Calculated properties

Task: estimate the HSE06 hybrid DFT result for Ba2Y2Te3SeH2 (Fmmm).
Answer: energy of mixing from BaYSe2H and BaYTe2H in the P4/mmm structure 10.73 meV/atom